Calculated properties

Q: What does WC give for monoclinic Cs$_{3}$RbTe$_{4}$ (Pm) (remark: doubtful: it includes the strain energy of another functional's geometry)?
A: The enthalpy of mixing ΔH$_{mix}$ from the Pbam end members CsTe and RbTe is 3.217 meV/atom.

Task: estimate the r²SCAN result for LuIr7 (Fm-3m).
Answer: signed spin polarisation of the current (majority +, minority −) 0.00 %, min. plasma freq. over all directions 7.31 eV, largest principal plasma frequency 7.31 eV, ρλ product 6.8 10⁻¹⁶ Ω m², ρλ along the best axis 6.8 10⁻¹⁶ Ω m² and worst-axis ρλ product 6.8 10⁻¹⁶ Ω m²